Computed values

InGaIrO<sub>6</sub> [P-31c]; r²SCAN; gap slope with pressure: -4.6 meV/GPa; theoretical gap slope with log volume: 0.78 eV; theoretical least direct gap slope with log volume: 0.83 eV; log moment slope with log volume: 0.27; hydrostatic bulk modulus: 170 GPa
Pb<sub>0.75</sub>Mn<sub>0.25</sub>S [Fm-3m], random substitutional alloy; r2SCAN+rVV10; mixing energy: 56.5 meV/atom; interaction parameter: 0.602 eV per shared site; density: 6.92 g/cm³; volume above Vegard's law: 1.9 %
Li4P2O7 [P-1]; HSE06, of the electrons alone, at long wavelengths; birefringence: 0.017; refractive index: 1.508
TiTaVO<sub>6</sub> [P4<sub>2</sub>nm]; r2SCAN+U; mean spins with what they induce (V): 2 μB